Task: estimate the r2SCAN with HSE06 band edges result for interstitial F in rhombohedral LaOF (space group R-3m) (in the growth that favours it most).
Answer: formation energy with Fermi level at valence band top (charge -1) 2.84 eV

Q: What does r2SCAN meta-GGA give for Rh3Pt2Cu (space group C2/m)?
A: The mean Bader basin volume (Rh) is 13.8 Å³, the mean Bader basin volume (Pt) is 16.3 Å³ and the mean Bader basin volume (Cu) is 10.3 Å³.

Task: estimate the r2SCAN meta-GGA result for La₄ScAg₅ (space group P4/mmm).
Answer: plasma frequency 4.34 eV, rms Fermi velocity 4.74 ×10⁵ m/s, resistivity times mean free path 13.2 ×10⁻¹⁶ Ω m², lowest plasma frequency 3.28 eV, highest plasma frequency 4.78 eV and resistivity times mean free path along best axis 11.2 ×10⁻¹⁶ Ω m²

Q: What does r2SCAN meta-GGA give for a dilute Cu impurity in NbCoAs (space group Pnma) (remark: it replaces As; with a chemical potential of -1.25 eV for the replaced atom)?
A: The heat of solution from its element is 0.51 eV.

Task: estimate the r2SCAN+rVV10 result for C₉H₁₄Br₂N₄ (space group P2₁/m).
Answer: electrons per atom (filled shells, C 2p) 2.8, band centre from the valence band top (filled shells, C 2p) -5.95 eV, electrons per atom (filled shells, H 1s) 0.7, band centre from the valence band top (filled shells, H 1s) -6.49 eV, electrons per atom (filled shells, N 2p) 3.0 and band centre from the valence band top (filled shells, N 2p) -6.60 eV

Q: What does r2SCAN+rVV10 with HSE06 band edges give for P4mm BaTiO₃ (100) on a P3̄m1 SrZn₂As₂ (101̄1) substrate?
A: The valence offset (film less substrate) is -3.47 eV and the conduction offset (film less substrate) is -1.28 eV.

Task: estimate the DFT (PBE) result for Ga₄SnS₇ (space group Pc).
Answer: energy of formation -0.66 eV/atom

Q: What does SevenNet-0 (machine-learned potential) give for ordered CaPd₂Si₀.₅Ge₀.₅As (space group Amm2)?
A: The lowest optical phonon at the zone centre (negative if imaginary) is 26.80 cm⁻¹.

Task: estimate the r2SCAN+U result for CuZnTa2O7 (space group Pc).
Answer: calculated band gap 1.95 eV

Q: What does HSE06+SOC give for CaSn₂Se₃ (space group Immm)?
A: The undoped conductivity over relaxation time (a, 600 K) is 0.0027 ×10¹⁸ per Ω m s, the undoped conductivity over relaxation time (a, 900 K) is 0.059 ×10¹⁸ per Ω m s, the undoped conductivity over relaxation time (b, 600 K) is 0.011 ×10¹⁸ per Ω m s, the undoped conductivity over relaxation time (b, 900 K) is 0.21 ×10¹⁸ per Ω m s, the undoped conductivity over relaxation time (c, 600 K) is 0.0024 ×10¹⁸ per Ω m s and the undoped conductivity over relaxation time (c, 900 K) is 0.045 ×10¹⁸ per Ω m s.

Task: estimate the MACE-MPA-0 (machine-learned potential) result for SbGa₃NAs₃ (space group Pm) (remark: doubtful: it relaxed to a cell whose proportions differ from the given one's by over 8%).
Answer: energy of formation -0.07 eV/atom

Task: estimate the r2SCAN meta-GGA result for Cu₂ZrSe₃ (space group C2/m).
Answer: mean electron mass 0.78 m_e